DFT results

VCrRu (P4/nmm) by r2SCAN → E above hull 98 meV per atom, atomization energy per atom 4.94 eV atom⁻¹, total density of states (TDOS) at E_F 0.54 per eV per atom, band value of the electronic specific heat coefficient 3.84 mJ/(mol K²), ρ 8.57 g/cc
La4C2Se (R-3m) by r2SCAN+rVV10 → E above hull 42 meV per atom, atomization energy per atom 5.80 eV atom⁻¹, total density of states (TDOS) at E_F 0.52 per eV per atom, band value of the electronic specific heat coefficient 8.54 mJ/(mol K²), ρ 5.90 g/cc
RbNp2S4 (P2/m) by r2SCAN+rVV10 → E above hull 37 meV per atom, atomization energy per atom 5.17 eV atom⁻¹, total density of states (TDOS) at E_F 0.20 per eV per atom, band value of the electronic specific heat coefficient 3.22 mJ/(mol K²), ρ 5.13 g/cc, formation energy per atom including spin-orbit coupling -1.860 eV atom⁻¹
Ba3SrSb3 (P2_13) by r2SCAN+rVV10 → E above hull 44 meV per atom, atomization energy per atom 3.69 eV atom⁻¹, total density of states (TDOS) at E_F 1.02 per eV per atom, band value of the electronic specific heat coefficient 16.87 mJ/(mol K²), ρ 5.22 g/cc, formation energy per atom including spin-orbit coupling -1.269 eV atom⁻¹
La5Mg (P4/mmm) by r2SCAN → E above hull 1 meV per atom, atomization energy per atom 3.61 eV atom⁻¹, total density of states (TDOS) at E_F 1.18 per eV per atom, band value of the electronic specific heat coefficient 16.62 mJ/(mol K²), ρ 5.47 g/cc
Zr5BiP2 (I4/mcm) by r2SCAN → E above hull 0.0 meV per atom, atomization energy per atom 5.76 eV atom⁻¹, total density of states (TDOS) at E_F 0.48 per eV per atom, band value of the electronic specific heat coefficient 8.96 mJ/(mol K²), ρ 7.57 g/cc, formation energy per atom including spin-orbit coupling -1.055 eV atom⁻¹
Zr5Mn4Cu (P4/mmm) by r2SCAN → E above hull 103 meV per atom, atomization energy per atom 4.56 eV atom⁻¹, total density of states (TDOS) at E_F 0.76 per eV per atom, band value of the electronic specific heat coefficient 18.0 mJ/(mol K²), ρ 6.57 g/cc
Ag3CrBr2Cl6 (C2/m) by r2SCAN+U → E above hull 47 meV per atom, total density of states (TDOS) at E_F 0.36 per eV per atom, band value of the electronic specific heat coefficient 10.1 mJ/(mol K²), ρ 4.34 g/cc